Calculated properties

* Zr7N8 (P-1), Os at infinite dilution: r2SCAN meta-GGA heat of solution of Os on Zr's site 2.52 eV, heat of solution of Os on Zr's site at saturation 2.52 eV, change of volume by one atom of Os on Zr's site -4.9 Å³
* CoMoNb2 (P4/mmm): r2SCAN meta-GGA site moments (Mo) -0.11 μB, site moments (Co) 1.60 μB
* Mn2NbTi2 (Cmcm): r2SCAN meta-GGA volume 14.3 Å³/atom
* Sr6CdSnB6O18 (R-3): r2SCAN meta-GGA field gradient Vzz (Sn) 2.39 ×10²¹ V/m², field gradient's asymmetry (Sn) 0.00, field gradient Vzz (B) 2.68 ×10²¹ V/m², field gradient's asymmetry (B) 0.34, quadrupole coupling size (B) 2.63 MHz, highest NQR line (B) 1.34 MHz